Calculated properties

| formula | symmetry | case | functional | result |
|---|---|---|---|---|
| SiO₂ | I4̄2d | hole carriers | r2SCAN + SOC | peak relaxation-time-normalized power factor at room temperature 16 ×10¹⁰ W/(m K² s); peak relaxation-time-normalized power factor at 600 K 31 ×10¹⁰ W/(m K² s); peak relaxation-time-normalized power factor at 900 K 36 ×10¹⁰ W/(m K² s) |
| HfO₂(101) [P4₂/nmc] on InSb(110) [F4̄3m] | - | - | r2SCAN+rVV10 with HSE06 band edges | ΔE_v (film relative to the substrate) -4.20 eV; ΔE_c (film relative to the substrate) 2.02 eV |
| Pt₂YSr | Pmn2₁ | - | DFT (r2SCAN) | atomic volume 24 Å^3/atom |
| CoMn₃V₄ | Pmmm | - | DFT (r2SCAN) | V 3d PDOS at E_F (states/eV/V atom) 0.53; Mn 3d PDOS at E_F (states/eV/Mn atom) 0.38; Co 3d PDOS at E_F (states/eV/Co atom) 0.27 |
| Zn3Al7 | C2/m | - | DFT (r2SCAN) | reflectivity at 450 nm 88 %; reflectivity at 550 nm 85 %; reflectivity at 633 nm 80 %; reflectivity at 650 nm 78 % |
| HfPd7P2 | I4/mmm | - | DFT (r2SCAN) | density of states at the Fermi level with spin-orbit coupling 0.36 per eV per atom |
| Ba3Pb2BiO9 | P-1 | - | DFT (r2SCAN) | formation energy per atom -2.0 eV per atom |
| Ta₄C₃ | C2/m | spin-orbit: if heavy | the Boltzmann equation for a metal (on r2SCAN's electron-phonon coupling, with PBEsol's spin-orbit correction) | ρ_ph(300 K) from r2SCAN with any SOC correction 29.36 μΩ-cm; minimum over directions of the phonon-limited resistivity ρ at room temperature (r2SCAN, with SOC correction if any) 25.49 μΩ-cm; resistivity along the most resistive direction divided by that along the least resistive (r²SCAN, any spin-orbit correction included) 1.29; electronic mean free path ℓ at room temperature from r²SCAN, with any spin–orbit coupling correction included 5.7 nm; electron mean free time in the Drude model at room temperature 9.8 fs; electrical resistivity of a square nanowire 8 nm wide at room temperature (r2SCAN, with any SOC correction) 39.6 μΩ-cm |
| Pt3AgCu2Al2 | Pmmm | - | MACE-MPA-0 (machine-learned potential) | K_0 173 GPa |
| Al₃Ca₂Si | R3̄m | - | DFT (r2SCAN) | formation energy per atom -0.4 eV per atom |
| Np₃LiNa₃Se₈ | R3̄m | - | r2SCAN+rVV10 | calculated min. direct gap 0.84 eV; calculated E_g^SOC 0.72 eV |
| In3GeO6 | Cmc21 | - | DFT (r2SCAN) | phonon-limited resistivity at room temperature along the most conductive direction (r2SCAN) 24.47 μΩ-cm |